First-principles data

We ran HSE06 on monoclinic CaZrB₂O₆ in C2/m and found that its calculated E_g (direct) is 5.76 eV.

We ran r2SCANh on monoclinic GaAlS₃ in Cc and found that its calculated E_g (direct) is 3.43 eV, its crystal density is 2.93 g/cm^3 and its E_hull (compound itself excluded from the hull) is 10 meV atom⁻¹.